DFT results

When CsCdBrCl2 (P4/mmm) is calculated with LAK, the cell volume (Z = 1) is 157.5 Å³ and the volume per atom is 31.50 Å³.

When monoclinic TaRbSCl₄ (C2, no. 5) is calculated with rVV10, the cell volume is 384.0 Å³ and the number of atoms in the cell is 14.

We ran rVV10 on monoclinic C₅H₄N₂S₂ (P2₁/m, no. 11) and found that its cell volume is 307.7 Å³, its number of formula units Z is 2 and its volume per atom is 11.84 Å³.

We ran PBEsol on orthorhombic TiSi₃O₈ (Immm, no. 71) and found that its cell volume is 204.1 Å³, its number of formula units Z is 2 and its volume per atom is 8.502 Å³.

We ran r2SCAN on MgCu2-type Ni₂Np and found that its cell volume is 357.4 Å³ and its number of atoms in the cell is 24.

When rhombohedral Al₃InPSb₃ (R3m, no. 160) is calculated with AM05, the cell volume (hexagonal axes) is 682.2 Å³ and the number of formula units Z is 3.

When PbSnO2 (P4/nmm) is calculated with PBE+D3(BJ), the cell volume (Z = 2) is 152.0 Å³.

When trigonal ZnMgO₂ (P3m1, no. 156) is calculated with rigid-ion Morse (force field), the cell volume is 111.4 Å³, the number of formula units Z is 3 and the volume per atom is 9.287 Å³.